First-principles data

PBEsol run on IrNi3 (space group P4/mmm), (110) surface, 9.2 Å film finished: surface energy = 2.77 J/m²
r2SCAN run on (001)-oriented CuAuSeS3 surface (space group #11), 7.6 Å film finished: surface energy = 0.24 J/m²
r²SCAN+rVV10 run on (021)-oriented Sn2Sr4Se9 surface (space group #55) finished: surface energy = 0.49 J/m²
r2SCAN run on (31-1)-oriented MoTaTi surface (space group #12) finished: surface energy = 2.68 J/m²
r²SCAN+rVV10 run on (112)-oriented In4Au3La surface (space group #123) finished: surface energy = 0.95 J/m²
MACE-MPA-0 (machine-learned potential) run on (110)-oriented SnCuScS3 surface (space group #36), 10.8 Å film finished: surface energy = 0.30 J/m²
PBEsol run on (211)-oriented Ga2CoW3C surface (space group #227), no spin finished: surface energy = 2.47 J/m²
PBEsol run on α-TeVO4 (space group P21/c), (001) surface, 12.1 Å film finished: surface energy = 0.54 J/m²
r2SCAN run on (102)-oriented alpha-silver antimony sulfide surface (space group #15), outermost layer S, subsurface S and Ag2Sb2 finished: surface energy = 0.26 J/m²
r2SCAN run on (100)-oriented Mg2SSe surface (space group #59), 9.4 Å film finished: surface energy = 0.95 J/m²
r2SCAN run on (11-20)-oriented SnCo4Fe5 surface (space group #166) finished: surface energy = 2.24 J/m²
r2SCAN run on (10-11)-oriented La3As5O12 surface (space group #146) finished: surface energy = 0.58 J/m²
PBEsol run on InGaAl3Sb5 (space group Imm2), (010) surface, 6.6 Å film finished: surface energy = 0.60 J/m²
r2SCAN run on (11-21)-oriented GaNiHf6Sb surface (space group #174), no spin finished: surface energy = 1.87 J/m²
r2SCAN run on (331)-oriented Ir7Ta surface (space group #225) finished: surface energy = 2.99 J/m²
r2SCAN run on (001)-oriented V2Ba2Te2O11 surface (space group #11), outermost layer O, subsurface V, 2 O, O, BaO and 2 Te finished: surface energy = 0.48 J/m²
r2SCAN run on (010)-oriented Al7BN8 surface (space group #8) finished: surface energy = 2.74 J/m²
r²SCAN+rVV10 run on ZnMoN2 (space group P63mc), (10-12) surface finished: surface energy = 2.52 J/m²
r2SCAN run on PTO (PbTiO3) (space group #160), (0001) surface plane (remark: may be polar) finished: surface energy = 1.03 J/m²
r2SCAN run on (102)-oriented BiNdO2Cl2 surface (space group #99) finished: surface energy = 0.73 J/m²
r²SCAN+U run on (110)-oriented VBaOF4 surface (space group #43), outermost layer OF, subsurface F finished: surface energy = 0.32 J/m²
LDA run on Ir4Rh3 (space group I4/mmm), (001) surface, 13.3 Å film (remark: doubtful: it includes the strain energy of another functional's geometry) finished: surface energy = 3.06 J/m²
r²SCAN+rVV10 run on (100)-oriented K2Sb4S7 surface (space group #15) finished: surface energy = 0.33 J/m²
r2SCAN run on (311)-oriented Mg6GeN2Se surface (space group #225) (remark: may be polar) finished: surface energy = 1.37 J/m²